compound & space group & system & theory & remark & result \\
\hline
hexagonal Al$_{2}$Cu$_{4}$SrZr & No. 187 & - & DFT (r2SCAN) & - & total magnetic moment per atom 0.1 μB per atom \\
Ca3PdSn3Ge2 & P-62m & - & DFT (r2SCAN) & - & unscreened plasma frequency 4.34 eV; rms band velocity at the Fermi level 6.85 ×10⁵ m/s; ρ$_{0}$ × λ 19.0 ×10⁻¹⁶ Ω m²; lowest free-carrier plasma energy 3.51 eV; plasma frequency along the direction where it is highest 4.70 eV; best-axis ρλ 16.6 ×10⁻¹⁶ Ω m² \\
Mg0.367Zn0.633SiAs2 & I-42d & random alloy & hybrid DFT (HSE06) & - & calculated band gap with SOC 1.75 eV; calculated bandgap bowing coefficient b -0.08 eV \\
orthorhombic Ge$_{4}$Y$_{2}$Zn$_{3}$ & No. 64 & - & DFT (r2SCAN) & - & electron occupation of the 4d subshell per yttrium atom 2.3; Y 4d-band center vs. E$_{F}$ (occupied states) -2.83 eV; electron occupation of the 3d subshell per zinc atom 9.9; Zn 3d-band center vs. E$_{F}$ (occupied states) -7.74 eV; electron occupation of the 4s subshell per germanium atom 1.6; Ge 4s-band center vs. E$_{F}$ (occupied states) -8.58 eV \\
O_As substitutional defect at the interface between Ag(110) and GaAs(110) & - & 2D concentration of 2.2×10¹⁴ atoms per cm² & DFT (r2SCAN) & an idealized interface; this method failed its lab check on Si and Ge & impurity segregation energy (interface minus bulk GaAs) -1.36 eV; n-SBH shift relative to the undoped interface -0.08 eV \\
trigonal Cl$_{6}$RbSnTm & No. 149 & - & hybrid DFT (HSE06) & 4f levels left out & calculated direct band gap 4.88 eV; calculated band gap with SOC 4.61 eV; calculated lowest direct bandgap including spin-orbit interaction 4.61 eV \\
Na5CrCl8 & Cmmm & - & r²SCAN+U+rVV10 & - & effective density of states at the valence band edge at 300 K 5.4e+20 cm⁻³; energy separation to the next valence band of the same spin 0.01 eV; energy separation between the spin-up and spin-down valence-band maxima 0.09 eV \\
gamma-O$_{3}$W & - & Zr atom occupying a W lattice site (site 2 of 2), 1 out of 8 & DFT (r2SCAN) & doubtful: the cells may differ in a second way, such as a distortion that only some of them made, so their differences needn't come from the stated change & ΔV$_{atom}$/V$_{atom}$ 7.883 % \\
orthorhombic AlMg$_{2}$Ni$_{2}$ & No. 71 & - & DFT (r2SCAN) & - & elastic constant C$_{11}$ 169 GPa; elastic constant C$_{12}$ 75.9 GPa; elastic constant C$_{13}$ 72.2 GPa; elastic constant C$_{22}$ 195 GPa; elastic constant C$_{23}$ 53.2 GPa; elastic constant C$_{33}$ 112 GPa \\
tetragonal Ge$_{2}$Ti$_{3}$Zr & No. 107 & - & DFT (r2SCAN) & - & shear modulus G 71 GPa; elastic modulus (E) 180 GPa \\
HfTiO4 & P-1 & Cl on O's site, site 2i at 0.22 0.08 0.88 & r²SCAN with HSE06 band edges & further charges may be stable & unpaired electron count at charge +1 0.00; unpaired electron count at charge 0 1 \\
Sc2AlInTe6 & Cm & - & rev-vdW-DF2 & - & near-Fermi-level density of states (DOS, window half-width ≈ 0.2 eV) 0.149 states/eV per atom \\
Ba2HfO2S2 & I4/mmm & - & DFT (r2SCAN) & - & 1D u$_{rms}$(Ba) at 0 K 0.037 Å; 1D u$_{rms}$(Hf) at 0 K 0.031 Å; 1D u$_{rms}$(O) at 0 K 0.061 Å; 1D u$_{rms}$(S) at 0 K 0.050 Å \\
orthorhombic CLa$_{4}$O$_{3}$ & No. 65 & - & r²SCAN+rVV10 & - & crystal density 7.15 g/cm^3; signed distance to the hull of all other phases (positive above) 7 meV per atom; atomization energy per atom 6.60 eV/atom; total density of states (TDOS) at E$_{F}$ 0.32 per eV per atom \\
a-Co$_{70}$Hf$_{15}$Si$_{15}$ & - & - & DFT (r2SCAN) & a learned potential made the glass & mass per unit volume 9.686 g/cm^3; energy of formation -0.176 eV/atom \\
rhombohedral Se$_{3}$Sn$_{2}$ & No. 148 & - & MS-B86bl & - & near-Fermi-level density of states (DOS, window half-width ≈ 0.2 eV) 0.295 states/eV per atom \\
trigonal Au$_{2}$Br$_{9}$Cs$_{3}$Pd & No. 164 & - & r²SCAN+rVV10 & - & electron occupation of the 5p subshell per cesium atom 6.0; Cs 5p-band center vs. E$_{F}$ (occupied states) -7.46 eV; electron occupation of the 4d subshell per palladium atom 8.8; Pd 4d-band center vs. E$_{F}$ (occupied states) -2.53 eV; electron occupation of the 5d subshell per gold atom 9.5; Au 5d-band center vs. E$_{F}$ (occupied states) -3.67 eV \\
V2Pd8Al & C2/m & - & DFT (r2SCAN) & - & V 3d contribution to N(E$_{F}$) in states per eV per V atom 1.78; Pd 4d contribution to N(E$_{F}$) in states per eV per Pd atom 0.40; Al 3p contribution to N(E$_{F}$) in states per eV per Al atom 0.31 \\
tetragonal Ga$_{2}$GeIr$_{4}$SiSr$_{4}$ & No. 107 & - & PET-OMAD-S (machine-learned potential) & - & mean atomic volume 23 Å³ per atom \\
Ag7InF12 & R-3 & - & DFT (r2SCAN) & - & calculated E$_{gap}$ 0.0 eV \\
orthorhombic CdLi$_{2}$O$_{4}$Pb & No. 74 & Imma atomic arrangement with 62% mixed pairs & SevenNet-l3i5 (machine-learned potential) & - & G$_{H}$ 49.44 GPa; polycrystalline Young's modulus (Hill) 126.2 GPa; Γ-point frequency of the computational cell's topmost phonon branch 429.4 cm-1; ΔE relative to the P2/m configuration 88.58 meV per atom; Poisson's ratio ν$_{H}$ in the Hill approximation 0.276; longitudinal sound speed in the polycrystalline material 4.810 km s⁻¹ \\
cubic Ag$_{2}$InTi & No. 225 & - & DFT (r2SCAN) & - & relative change in magnetic moment per unit volumetric strain, (dM/M)/(dV/V) 2.67; K 103 GPa \\
Ta5FeRu4 & P4/mmm & - & DFT (r2SCAN) & - & relative change in magnetic moment per unit volumetric strain, (dM/M)/(dV/V) 1.05; K 250 GPa \\
orthorhombic Cl$_{3}$Cs$_{2}$O$_{3}$Re & No. 62 & - & r²SCAN+rVV10 & - & mean atomic volume 25 Å³ per atom \\